First-principles data

According to PBEsol, SnGe₃C₂ (No. 156) (at 7.5 GPa) has a lowest optical phonon at the zone centre (negative if imaginary) of 58.48 cm⁻¹.
At the r2SCAN level, Mn2FeAl (Pmmm) shows a states at the Fermi level per eV per atom of its element (Mn 3d) of 0.39, a states at the Fermi level per eV per atom of its element (Fe 3d) of 0.68 and a states at the Fermi level per eV per atom of its element (Al 3p) of 0.28.